First-principles data

r2SCAN+rVV10 with HSE06 band edges run on tetragonal PbTiO3(100) on top of LaAsTe(001) finished: barrier height for holes going from PbTiO3 to LaAsTe = -2.60 eV, barrier height for electrons going from LaAsTe to PbTiO3 = -0.198 eV